DFT results

Ba2Mg5Sn3 [Ibam]
functional: DFT-r2SCAN
E above hull: 41 meV/atom
cohesive energy (E_coh): 2.70 eV/atom
density of states at the Fermi level: 0.25 per eV per atom
bare Sommerfeld coefficient: 5.8 mJ/(mol K²)
density: 4.20 g/cc
DFT+SOC formation energy: -0.461 eV/atom